First-principles data

At the r²SCAN+rVV10 level, SnRa₃Si₃Se (Cm, No. 8) shows a cell volume (64 atoms) of 2172 Å³ and a volume per atom of 33.93 Å³.

At the MACE-MPA-0+D3(BJ) (machine-learned potential) level, NbTaLi₂O₆ (Pmm2, No. 25) shows a volume of the conventional unit cell of 127.1 Å³, a number of formula units Z of 1 and a volume per atom of 12.71 Å³.

According to LAK, WK₂Cl₄I₂ (I4/mmm, No. 139) has a unit cell volume of 564.8 Å³ and a number of atoms in the cell of 18.

At the BEEF-vdW level, ordered Ge₁.₅Si₁.₅C (R3m, No. 160) shows a unit cell volume (hexagonal axes) of 395.1 Å³ and a number of atoms in the cell of 24.

According to r²SCAN, ZnAuTa₂ (Cmm2, No. 35) has a conventional cell volume (Z = 2) of 134.2 Å³ and a volume per atom of 16.78 Å³.

At the r²SCAN+D3(BJ) level, HgNa₂Se₂ (I4/mmm, No. 139) shows a unit-cell volume (10 atoms) of 285.5 Å³.

According to r²SCAN, ZrFeNi6 (P4/mmm) has a unit cell volume of 94.84 Å³ and a number of atoms in the cell of 8.

According to r²SCAN, Ga₂ZnCuHf₄ (R3̄m, No. 166) has a unit-cell volume (hexagonal axes, 24 atoms) of 420.8 Å³ and a volume per atom of 17.53 Å³.

At the r²SCAN+rVV10 level, K3V5O14 (P-1) shows a conventional cell volume (Z = 2) of 645.9 Å³.

According to r²SCAN+U, WGaSr₃O₇ (I4mm, No. 107) has a unit-cell volume (24 atoms) of 321.4 Å³.

According to r²SCAN+U, Fe₂O₃ (I4₁/amd, No. 141) has a unit cell volume of 900.0 Å³ and a number of atoms in the cell of 80.

According to r²SCAN+rVV10, Na3ScI4Br2 (C2) has a unit cell volume of 676.0 Å³, a number of atoms in the cell of 20 and a volume per atom of 33.80 Å³.